Computed values

| crystal | space group | method | result |
|---|---|---|---|
| hexagonal Er3V2C6 | P6_3/m | PBE | cell volume (Z = 2) 291.9 Å³; volume per atom 13.27 Å³ |
| monoclinic Cd12Se9Te2S | Cm | Stillinger-Weber (force field) | cell volume (Z = 2) 1364 Å³ |
| IrSnTe4 | P2/m | r2SCAN+D3(BJ)-ATM | cell volume 164.0 Å³; number of formula units Z 1 |
| monoclinic Cs3Sr2NpO6 | C2/m | r2SCAN+U | cell volume (Z = 2) 483.6 Å³; volume per atom 20.15 Å³ |
| TaW4Nb | P-3m1 | r2SCAN | cell volume 98.77 Å³; number of formula units Z 1; volume per atom 16.46 Å³ |
| hexagonal MgZr12TlC6Te4 | P-6 | r2SCAN | cell volume 439.9 Å³; number of atoms in the cell 24; volume per atom 18.33 Å³ |
| orthorhombic YGa3N4 | Cmc2_1 | r2SCAN | cell volume (160 atoms) 1963 Å³ |
| trigonal Bi4As2S3 | P-3m1 | HSE06+D3 | cell volume (Z = 1) 224.8 Å³ |